Task: estimate the MACE-MPA-0 (machine-learned potential) result for PbYbZn (P63mc).
Answer: unit cell volume 151.1 Å³, number of atoms in the cell 6 and volume per atom 25.18 Å³

Task: estimate the PET-OMat-S (machine-learned potential) result for Co2InTa (P4/mmm).
Answer: unit cell volume 60.17 Å³, number of atoms in the cell 4 and volume per atom 15.04 Å³

Task: estimate the MACE-MPA-0 (machine-learned potential) result for GaAl3As4 (R3m).
Answer: unit cell volume (hexagonal axes) 562.8 Å³ and number of formula units Z 3

Task: estimate the PET-OMat-S (machine-learned potential) result for cubic perovskite HfO3Pb.
Answer: unit cell volume (5 atoms) 71.62 Å³ and volume per atom 14.32 Å³

Q: What does DFT-PBEsol give for As2Mo2O (R-3m)?
A: The unit cell volume (hexagonal axes) is 293.3 Å³ and the number of formula units Z is 3.

Q: What does MACE-MPA-0 (machine-learned potential) give for B-O5Ta2?
A: The unit cell volume is 346.3 Å³ and the number of formula units Z is 4.

Q: What does CHGNet 0.3.0 (machine-learned potential) give for layered Li2MnO3 (C2/m)?
A: The unit cell volume is 207.9 Å³, the number of formula units Z is 4 and the volume per atom is 8.663 Å³.

Task: estimate the MACE-MPA-0 (machine-learned potential) result for rock-salt MgSe (Fm-3m).
Answer: unit cell volume (Z = 4) 166.4 Å³